hexagonal PdRe$_3$ [No. 194] by DFT (r2SCAN) → product of λ and the phonons' mean square energy in r2SCAN 100 meV², logarithmic mean energy of the phonons that couple 17.7 meV